DFT results

formula & space group & functional & result \\
\hline
monoclinic CrPtTe$_{4}$ & P2/m & rev-vdW-DF2 & cell volume V 152.9 Å³; number of atoms in the cell 6 \\
tetragonal Ag$_{2}$CdSiTe$_{4}$ & I$\bar{4}$2m & r²SCAN & cell volume V (Z = 2) 505.1 Å³ \\
orthorhombic Au$_{2}$PRbSe$_{4}$ & I222 & HSE & cell volume V (Z = 2) 494.7 Å³ \\
monoclinic O$_{7}$Sc$_{2}$V$_{2}$ & C2/m & SOGGA & cell volume V (22 atoms) 276.4 Å³; volume per atom 12.56 Å³ \\
orthorhombic PRa$_{2}$ & Pnma & r²SCAN & cell volume V (Z = 4) 632.2 Å³ \\
AgCoRhF6 & P312 & PET-OMat-S (machine-learned potential) & cell volume V (Z = 1) 133.1 Å³; volume per atom 14.78 Å³ \\
Rb2HfCl4Br2 & I4/mmm & SevenNet-l3i5 (machine-learned potential) & cell volume V 603.5 Å³; number of atoms in the cell 18 \\
orthorhombic Br$_{2}$CaCl$_{2}$Li$_{2}$ & Cmmm & PET-MAD-S 1.6 (machine-learned potential) & cell volume V (14 atoms) 335.0 Å³ \\
monoclinic AlGe$_{2}$La$_{2}$ & C2/c & r2SCAN+rVV10 & cell volume V 485.6 Å³; number of atoms in the cell 20; volume per atom 24.28 Å³ \\
monoclinic BaCd$_{2}$Cs$_{2}$S$_{4}$ & C2/m & GGA-PBEsol & cell volume V 559.1 Å³; number of formula units Z 2 \\
wurtzite cadmium monosulfide & - & GGA-PBEsol & cell volume V (4 atoms) 99.27 Å³ \\
Pb3ZrTi2O9 & Cm & GGA-PBEsol & cell volume V (30 atoms) 393.6 Å³; volume per atom 13.12 Å³ \\